Calculated properties

compound	symmetry	method	mean free path above which phonons carry half of the heat at room temperature (Boltzmann transport, r²SCAN) [nm]	four-phonon scattering fraction for heat-carrying modes at room temperature from the Boltzmann transport equation with r2SCAN [%]
Cs4B6Bi5Sb6	R3	r²SCAN	16.0	14.0
Mo3Zn2N	P4132	r²SCAN	19.7	12.5
CdIn2GeSb4	I-42m	r²SCAN+rVV10	225.0	20.0
Sc2GaP	Cmcm	r²SCAN+rVV10	27.6	9.2